Simulation summary

We ran r2SCAN meta-GGA on Be5ZnMg6Si6O24 [P1, no. 1] and found that its conventional cell volume (42 atoms) is 451.9 Å³.